Computed values

crystal; symmetry; case; theory; remark; result
CsTmCdSe₃; Cmcm; -; HSE06; 4f levels left out; "computed minimum direct band gap 3.15 eV; computed E_g^SOC 3.02 eV"
Ag₂CdSnS₂Se₂; P1; -; r2SCAN; doubtful: the gap is so narrow that the bands may be inverted; m_e* 0.07 m_0
lithium hexafluoroarsenate; R3̄; fluorine vacancy defect; r2SCAN with HSE06 band edges; -; "(+1/0) level relative to the valence band maximum 4.70 eV; (+1/0) level's depth below the conduction band minimum 3.68 eV; (0/-1) level relative to the valence band maximum 5.78 eV; (0/-1) level's depth below the conduction band minimum 2.59 eV"
SrB₄S₇; Pmn2₁; -; r2SCAN; -; "hole effective mass along the c axis 1.5 m_0; hole effective mass along [010] 2.6 m_0; hole effective mass along the a axis 3.6 m_0"
CrVSe4; P-6m2; -; r2SCAN; -; "mean local plus induced spin moment per Cr atom 1.66 Bohr magnetons; mean local plus induced spin moment per V atom 1 Bohr magnetons"
PtPbS2Se; C2/m; -; r2SCAN+rVV10; -; bulk modulus K 27 GPa
interface between VPd₂ and diamond(110); -; -; r2SCAN; -; interfacial energy 3.83 J m⁻²
C₂H₈CaN₈O₆; C2/c; -; HSE06; -; computed energy band gap 4.6 eV
PtCrSnO₆; P4₂nm; -; r2SCAN; -; mean local plus induced spin moment per Cr atom 2 Bohr magnetons
calcium acetylide; I4/mmm; carbon vacancy defect, in the growth that favours it most; r2SCAN with HSE06 band edges; -; formation energy for E_F in the middle of the band gap 2.55 eV
CdTe(110)/RbLaO₂(101̄4) interface; -; -; r2SCAN+rVV10; -; "work of separation (WoS) 0.426 J m⁻²; d_min (film–substrate) 2.13 angstrom; interface dipole 1.56 eV"
Ba₃Zn₃(TeO₆)(PO₄)₂; P321; -; r2SCAN; signs depend on the cell's orientation; second harmonic generation (SHG) coefficient d11 -1.35 pm/V
β-vanadium(V) oxide; -; -; r2SCAN+rVV10 with HSE06 band edges; -; "p-type pinning level above the valence band edge 1.83 eV; depth of the n-type pinning level below E_C -0.31 eV"
K₂Cr₂SiSe₆; C2/m; -; r2SCAN+rVV10 shifted to the HSE06 gap; -; "refractive index at 589 nm normal to the ab plane 2.62; n(589 nm) at 17° from the a axis 3.29; principal refractive index at 589 nm (17° from b) 3.34"
BaTcO₃; Pm3̄m; -; r2SCAN; -; "D_calc 7.17 g/cm3; E_compound − E_competing phases -70 meV atom⁻¹; crystal binding energy relative to isolated atoms 5.78 eV atom⁻¹"
VFeSb; P6₃/mmc; -; r2SCAN; -; "lattice parameter along the a axis 4.400 angstrom; unit cell dimension c 5.367 angstrom"
Ba3Sr3As4P2; P-62m; at 300 K; r2SCAN+rVV10; -; "upper cut-off frequency enclosing 50% of the integrated spectral thermal conductivity κ(ω) for 100 nm grains 59 cm⁻¹; upper cut-off frequency enclosing 90% of the integrated spectral thermal conductivity κ(ω) for 100 nm grains 108 cm⁻¹"
Ti₃WRu₄; Pmmm; -; PET-MAD-S 1.6 (machine-learned potential); -; formation energy per atom -0.6 eV atom⁻¹
Ra₂HOAt; C2/m; -; r2SCAN+rVV10; -; "hole effective mass along [010] 1.8 m_0; hole effective mass along the a axis 3.2 m_0; m_h* (⊥ ab plane) 29 m_0"
Ba₇Ir(BO₃)₆; R3̄; -; HSE06; -; size of the largest magnetic moment inside any iridium atomic sphere 0.52 Bohr magnetons
(011) Sb₂F₇ surface; P2₁/m; 2 F termination above F, from the bulk band edges; r2SCAN+rVV10; -; surface electron affinity χ 4.1 eV
Ta₅Os; P4/mmm; -; MACE-MPA-0 (machine-learned potential); -; "Hill shear modulus 72.88 GPa; E_VRH 200.2 GPa; elastic stiffness c11 360.7 GPa; elastic stiffness c12 244.1 GPa; elastic stiffness c13 203.8 GPa; elastic stiffness c33 351.1 GPa"
Ba₂Sc₂Te₅; Pnma; -; r2SCAN; -; atomic volume 34 Å^3/atom
(101) CaCu₁₀Zn₂ surface; Fmmm; -; r2SCAN; -; work function Φ 4.0 eV
CsCdCrCl₆; P312; -; r2SCAN+U+rVV10; -; "n(Cs 5p) per atom summed over filled states 6.0; Cs 5p-band center vs. VBM (occupied states) -6.06 eV; n(Cd 4d) per atom summed over filled states 10; Cd 4d-band center vs. VBM (occupied states) -6.40 eV; n(Cr 3d) per atom summed over filled states 4.4; Cr 3d-band center vs. VBM (occupied states) -1.78 eV"
Ru2PtAl3; P4/mmm; -; PET-OMat-S (machine-learned potential); without LO-TO splitting; highest phonon wavenumber at q = 0 (without LO–TO splitting) 352 cm⁻¹
NiPd₃Sn₂; Ibam; -; HSE06; -; computed energy band gap 0.0 eV
layered perovskite lanthanum dititanate; P2₁; titanium-on-lanthanum antisite defect, site 2a at 0.35 0.54 0.89; HSE06; further charges may be stable; "ZPL energy for hole capture by the 0 charge state 3.39 eV; d_FC (hole capture, initial charge state 0) 1.43 eV; average phonon energy for hole capture in charge state 0 68 meV; Huang–Rhys factor (lower bound) for hole capture in the 0 charge state 20.9; classical hole capture barrier from the configuration coordinate diagram (initial charge 0) 0.68 eV; luminescence peak if a centre of charge 0 captures a hole radiatively 1.96 eV"
HgCd₂Te₃; Cc; hydrogen in an interstitial position; the study of a defect (r2SCAN+rVV10, against HSE06's band edges); -; formation energy of the defect with the Fermi level at mid-gap, under growth conditions that favour it 1.48 eV
Sc₅Cu₂Te; I4/mcm; -; r2SCAN; -; "absorption cross section per particle volume (C_abs/V) for a small sphere immersed in water, 400 to 700 nm 21 μm²/μm³; absorption cross section per particle volume (C_abs/V) for a small sphere immersed in water, 700 to 1350 nm 6.6 μm²/μm³"
melt-quenched amorphous lanthanum silicon hafnium oxide (La₀.₆₃Si₀.₂₈Hf₀.₀₉O₁.₆₈₅); -; -; r2SCAN; a learned potential made the glass; static dielectric constant ε_0 17.014
Nb2VRu5; Pbam; -; r2SCAN; -; atomic volume 15 Å^3/atom